Simulation summary

1. Zn4HgCdSe2Te4 (space group C222), 1/1 superlattice: r2SCAN meta-GGA formation energy from the elements -0.41 eV/atom